Task: estimate the AM05 result for Pb4CdTe5 [I4/mmm].
Answer: unit cell volume 650.0 Å³ and number of formula units Z 2

Q: What does DFT-PBEsol give for TaPbSe$_{2}$ [P$\bar{6}$m2]?
A: The unit cell volume is 94.97 Å³ and the number of atoms in the cell is 4.

Task: estimate the DFT-r2SCAN result for Cr$_{3}$Si [Fm$\bar{3}$m] (remark: doubtful).
Answer: unit-cell volume 193.0 Å³, number of formula units Z 4 and volume per atom 12.06 Å³

Task: estimate the DFT-PBEsol result for ε-Ag$_{3}$Sn [Pmmn].
Answer: cell volume 145.3 Å³ and number of atoms in the cell 8